GeMg4O8Sn (Cm) by rigid-ion Morse (force field) -> volume of the conventional unit cell 285.8 Å³, number of atoms in the cell 28
Al5As3InSb3 (P3m1) by HSE06 hybrid DFT -> volume of the conventional unit cell 324.0 Å³, number of formula units Z 1, volume per atom 27.00 Å³
La3Ag2Al4 (C2/m) by DFT (PBEsol) -> volume of the conventional unit cell (Z = 2) 423.3 Å³
Cs5NaSe3 (Amm2) by r²SCAN+rVV10 -> volume of the conventional unit cell 699.3 Å³, number of atoms in the cell 18
AuRuTe4 (P2/m) by r²SCAN+rVV10 -> volume of the conventional unit cell 157.4 Å³, number of atoms in the cell 6
Gd2NiO4 (I4/mmm) by r²SCAN+U -> volume of the conventional unit cell (Z = 2) 171.9 Å³
Li2HgSiC2 (I-42d) by r2SCAN meta-GGA -> volume of the conventional unit cell 258.5 Å³, number of atoms in the cell 24
As2Ga3P (I-4m2) by PBEsol+D3 -> volume of the conventional unit cell (Z = 2) 261.9 Å³